formula  space group  method  unit cell volume [Å³]  number of atoms in the cell
CaGeO2(OH)2  Fdd2, #43  r²SCAN  665.6  64